tetragonal Ca3Zr2S4Te3 (I4mm) by PBE => conventional cell volume (Z = 2) 709.6 Å³
orthorhombic HgSnBiP (I2_12_12_1) by HSE06 => conventional cell volume (Z = 4) 495.7 Å³
orthorhombic TiMoSi4C6 (Pmm2) by MS1 => conventional cell volume 135.4 Å³, number of atoms in the cell 12
triclinic Ag7Mn (P-1) by r2SCAN => conventional cell volume (8 atoms) 137.0 Å³, volume per atom 17.12 Å³